Simulation summary

Within PBEsol0, Zn2Cd3Se2S2Te in Imm2, No. 44 is found to have a cell volume of 502.6 Å³, a number of formula units Z of 2 and a volume per atom of 25.13 Å³.
OsScCaO6 in P-31c, No. 163 was studied in r2SCAN, where its cell volume equals 234.7 Å³ and its number of formula units Z equals 2.
Within r2SCAN, FeLaAsN in P4/nmm, No. 129 is found to have a cell volume of 157.2 Å³ and a number of atoms in the cell of 8.
Sn3Pd3Mg2 in P63/mcm, No. 193 was studied in r2SCAN, where its cell volume (Z = 2) equals 314.2 Å³.
Within TPSS, TiTlAuAg2O4 in P-42m, No. 111 is found to have a cell volume (Z = 1) of 181.0 Å³.
Pd2InAl in Fm-3m was studied in r2SCAN, where its cell volume equals 254.2 Å³, its number of formula units Z equals 4 and its volume per atom equals 15.89 Å³.
Zr8Y in I4/mmm, No. 139 was studied in r2SCAN, where its cell volume (18 atoms) equals 434.7 Å³.
Within r2SCAN, MnO4 in P2/m, No. 10 is found to have a cell volume (5 atoms) of 51.85 Å³.
WC-type tantalum(IV) carbide was studied in PBEsol, where its cell volume (Z = 1) equals 22.63 Å³.
Within PBEsol, AlZr2Ag in P4/mmm, No. 123 is found to have a cell volume (4 atoms) of 75.31 Å³.
La3O4Br in P4/mmm, No. 123 was studied in PET-MAD-S 1.6 (machine-learned potential), where its cell volume equals 157.9 Å³ and its number of atoms in the cell equals 8.
Within HSE06, Ba2CdAsBi in Cmc21, No. 36 is found to have a cell volume (Z = 4) of 726.2 Å³.
U2RhKS4 in Cmcm, No. 63 was studied in r2SCAN, where its cell volume equals 739.5 Å³ and its number of formula units Z equals 4.
Within r2SCAN, Eu2ZnSb2 in Pmmn is found to have a cell volume of 299.4 Å³ and a number of formula units Z of 2.
Within PBE, Si4GeC3 in P-43m, No. 215 is found to have a cell volume of 102.8 Å³ and a number of atoms in the cell of 8.
Within EAM (force field), Ag8Pd in P-3m1 is found to have a cell volume (Z = 1) of 151.1 Å³.
PbBi2S4 in R-3m was studied in r2SCAN, where its cell volume (hexagonal axes) equals 1137 Å³, its number of formula units Z equals 6 and its volume per atom equals 27.06 Å³.
Within PBEsol, NiMoP2 in P63/mmc is found to have a cell volume of 104.9 Å³ and a number of atoms in the cell of 8.
ZnMg3Sb2N6 in P21, No. 4 was studied in r2SCAN+rVV10, where its cell volume equals 318.2 Å³ and its number of atoms in the cell equals 24.
Within PBEsol, ZnMgS2 in I-42d, No. 122 is found to have a cell volume of 333.5 Å³ and a number of formula units Z of 4.
Within r2SCAN+rVV10, TiZrN2Br2 in P2/c, No. 13 is found to have a cell volume of 238.7 Å³, a number of formula units Z of 2 and a volume per atom of 19.89 Å³.
Within PET-OMat-S (machine-learned potential), Pb2In4AgLiSr2 in Amm2, No. 38 is found to have a cell volume (Z = 2) of 569.9 Å³.
Within r2SCAN, La2ZnGe in Fm-3m is found to have a cell volume (16 atoms) of 420.1 Å³.
TaHf2C3 in Immm, No. 71 was studied in r2SCAN, where its cell volume equals 143.5 Å³ and its number of atoms in the cell equals 12.
Within PBEsol, Sc4Au3In in R-3m is found to have a cell volume (hexagonal axes, Z = 3) of 469.4 Å³.
Within r2SCAN+rVV10, LuTlS2 in P63/mmc, No. 194 is found to have a cell volume of 392.8 Å³ and a number of atoms in the cell of 16.
Within r2SCAN, Ge7S5Se2 in R-3m is found to have a cell volume (hexagonal axes) of 851.8 Å³ and a number of atoms in the cell of 42.
Within r2SCANh, Ti3O3N2 in Cmcm, No. 63 is found to have a cell volume (Z = 4) of 362.6 Å³ and a volume per atom of 11.33 Å³.
Within PBEsol, ZrHf3S8 in I-42m, No. 121 is found to have a cell volume (24 atoms) of 476.4 Å³.
Within r2SCAN, hcp Cu in P63/mmc is found to have a cell volume (2 atoms) of 22.91 Å³.
CrNb11 in Cmmm, No. 65 was studied in HSE12s, where its cell volume (24 atoms) equals 415.8 Å³.
Within LDA, Ba3SiO in Imma, No. 74 is found to have a cell volume (20 atoms) of 577.2 Å³.